{"compound": "a-Al24Si18.1O29.5N28.4", "method": "r²SCAN+rVV10", "remark": "a learned potential made the glass", "density d [g/cm³]": 3.04}
{"compound": "LaYIrGe2", "space_group": "C2/m", "method": "r2SCAN meta-GGA", "color coordinate L*": 72, "CIELAB a*": 2, "b* value": 2, "CIELAB chroma C*": 3}
{"compound": "tetragonal ZnSnAs2(100)/tetragonal CdSnP2(100) interface, fit 2", "method": "HSE06 hybrid DFT", "remark": "not checked against measurements", "valence band offset ΔEv (positive if lower in CdSnP2) [eV]": 0.45, "conduction band offset ΔEc (positive if lower in CdSnP2) [eV]": -0.10}
{"compound": "hexagonal Hf6RhBi2 intermetallic", "space_group": "P-62m", "method": "r2SCAN meta-GGA", "ΔEf [eV/atom]": -0.38}
{"compound": "monoclinic Ba2 S2 Se2 Si1", "space_group": "P21/m", "method": "r²SCAN+rVV10", "constant-volume specific heat capacity at 298 K [J/g·K]": 0.305}
{"compound": "tetragonal Hf2Pt2GaBi intermetallic", "space_group": "I-42d", "method": "r²SCAN shifted to the HSE06 gap", "calculated absorption onset relative to the band gap [eV]": 0.41, "direct absorption edge (α = 10 μm⁻¹) [eV]": 1.69, "optical absorption coefficient for vertical transitions at a wavelength of 589 nm [per μm]": 19, "ideal solar conversion efficiency of a 0.5 micron thick PV cell without phonon-assisted absorption [%]": 21.4}
{"compound": "cubic cesium silver lanthanum chloride (Cs2AgLaCl6)", "space_group": "Fm-3m", "method": "r²SCAN+rVV10", "compression modulus [GPa]": 29}
{"compound": "Sr2AgGaN", "space_group": "P21/m", "method": "r2SCAN meta-GGA", "shortest Ga–N bond length [Å]": 1.88, "shortest Sr–N bond length [Å]": 2.56, "shortest Ag–Ga bond length [Å]": 2.61}
{"compound": "trigonal Ni1 S14 Si2 Y6", "space_group": "P3", "method": "r²SCAN shifted to the HSE06 gap", "static index of refraction (electronic only)": 2.49, "electronic contribution to the dielectric constant": 6.21, "real part of the complex refractive index at 589 nm": 2.62, "birefringence Δn at long wavelengths": 0.011, "birefringence Δn at 589 nm": 0.014, "Abbe number": 15}
{"compound": "HfGa2/ZnO(0001) metal-semiconductor junction", "method": "r2SCAN meta-GGA", "interfacial energy [J/m²]": -2.26}
{"compound": "orthorhombic Br1 In5 Se5", "space_group": "Pmn21", "method": "r²SCAN+rVV10", "energy above hull (E_hull) [meV atom⁻¹]": 12, "atomisation energy per atom [eV/atom]": 3.26, "ρ_calc [g/cm³]": 5.92}
{"compound": "monoclinic La2Y3Ni2 intermetallic", "space_group": "C2/m", "system": "(001)-oriented surface, top layer Y, then Ni", "method": "r2SCAN meta-GGA", "surface energy [J/m²]": 0.96}
{"compound": "Sr3Ga2P4", "space_group": "C2/c", "method": "r2SCAN meta-GGA", "ΔEf [eV/atom]": -1.05}
{"compound": "cubic magnesium cobalt rhodium silicide (MgCoRhSi)", "space_group": "F-43m", "method": "r2SCAN meta-GGA", "σ_abs/V for a small spherical nanoparticle in water at λ = 400–700 nm [μm²/μm³]": 19, "σ_abs/V for a small spherical nanoparticle in water at λ = 700–1350 nm [μm²/μm³]": 5.6}
{"compound": "Ca2MgSbN", "space_group": "P4/mmm", "method": "r2SCAN meta-GGA", "Ca-3d N(EF) per eV per Ca atom": 0.004, "Sb-5s N(EF) per eV per Sb atom": 0.001, "Sb-5p N(EF) per eV per Sb atom": 0.020, "N-2p N(EF) per eV per N atom": 0.003}
{"compound": "RbSrNbS4", "space_group": "P21/m", "method": "r²SCAN+rVV10", "energy above hull (E_hull) [meV atom⁻¹]": 0.0, "atomisation energy per atom [eV/atom]": 4.77, "ρ_calc [g/cm³]": 3.20}
{"compound": "RbKBaSrBr6", "space_group": "R3", "system": "on the lattice of RbKBaSrI6", "method": "DFT-LDA", "remark": "doubtful: it relaxed to a cell whose proportions differ from the given one's by over 8%", "calculated minimum direct band gap [eV]": 3.966}
{"compound": "monoclinic silver cadmium indium sulfide (AgCdInS3)", "space_group": "Cm", "method": "r²SCAN+rVV10", "lattice thermal conductivity along the most conductive direction at 300 K (BTE, r2SCAN) [W/(m·K)]": 1.50}
{"compound": "Ba2PbB6O12", "space_group": "R-3", "method": "r2SCAN meta-GGA", "electric field gradient (EFG) Vzz at boron nuclei [×10²¹ V/m²]": 2.56, "EFG asymmetry (B)": 0.62, "B quadrupolar coupling magnitude [MHz]": 2.51, "highest B NQR frequency [MHz]": 1.33}
{"compound": "AgAuSe4", "space_group": "P21/m", "method": "r²SCAN+rVV10", "σ_abs/V for a small spherical nanoparticle in water at λ = 400–700 nm [μm²/μm³]": 12, "σ_abs/V for a small spherical nanoparticle in water at λ = 700–1350 nm [μm²/μm³]": 2.2}
{"compound": "tetragonal Al1 B1 Cu2 Se4", "space_group": "I-4", "system": "electron carriers", "method": "r²SCAN + spin-orbit coupling", "Seebeck coefficient (1e+18 cm⁻³ doping, 300 K) [μV/K]": -279, "Seebeck coefficient (1e+19 cm⁻³ doping, 300 K) [μV/K]": -139, "Seebeck coefficient (1e+20 cm⁻³ doping, 300 K) [μV/K]": -104, "Seebeck coefficient (1e+21 cm⁻³ doping, 300 K) [μV/K]": -57}
{"compound": "orthorhombic Hf4IrRhCo2 intermetallic", "space_group": "Amm2", "method": "HSE06 hybrid DFT", "DOS within ~0.2 eV of EF [states/eV per atom]": 0.307}
{"compound": "orthorhombic PdPtZn3 intermetallic", "space_group": "Cmcm", "method": "r2SCAN meta-GGA", "calculated band gap with SOC [eV]": 0.00}
{"compound": "monoclinic cobalt rhodium telluride (Co3RhTe8)", "space_group": "C2/m", "method": "r²SCAN+rVV10", "mean interband ε″ (800–2500 nm)": 24}